DFT-LDA predicts that InAlO3 [Pm-3m] has a volume of the conventional unit cell (Z = 1) of 48.24 Å³.
PET-OMat-S (machine-learned potential) predicts that AlAs2Ga2P [Imm2] has a volume of the unit cell of 272.5 Å³ and a number of atoms in the cell of 12.
MACE-MPA-0 (machine-learned potential) predicts that As2CoMg2O8 [P-1] has a cell volume V of 164.5 Å³ and a number of formula units Z of 1.
GGA-PBE predicts that the Mg-Tm-Co compound MgTm4Co [F-43m] has a unit cell volume of 2389 Å³ and a number of formula units Z of 16.
SevenNet-0 (machine-learned potential) predicts that Li2VGaO4 [P2/m] has a cell volume (8 atoms) of 75.22 Å³.
r²SCAN predicts that the Mg-La-Pt-Ag compound Mg4La2PtAg [Amm2] has a volume of the unit cell of 389.7 Å³ and a number of atoms in the cell of 16.
r2SCAN+rVV10 gives CaSnO2 [Pmmn] a cell volume V (8 atoms) of 145.6 Å³ and a volume per atom of 18.20 Å³.
HSE gives In3AlSbAs3 [Cm] a volume of the unit cell of 455.8 Å³, a number of formula units Z of 2 and a volume per atom of 28.48 Å³.